Computed values

| Crystal | Space group | Case | Functional | Frequency below which heat is carried in 100 nm grains (50%) [cm-1] | Frequency below which heat is carried in 100 nm grains (90%) [cm-1] |
|---|---|---|---|---|---|
| Ag2HgSiTe4 | I-42m | at 300 K | r2SCAN+rVV10 | 24 | 81 |
| BiCdSe2I | C2/m | 300 K | r2SCAN+rVV10 | 32 | 102 |
| Ba3Cr2WO9 | P63/mmc | 600 K | r2SCAN+U | 70 | 322 |
| Mg2TiSnO6 | R3 | 600 K | r²SCAN | 96 | 304 |
| CaBiO3 | R3 | 600 K | r²SCAN | 52 | 181 |
| BaNi(PO4)2 | P-3 | at 600 K | r2SCAN+U | 98 | 427 |
| AsP | R-3m | 300 K | r2SCAN+rVV10 | 104 | 157 |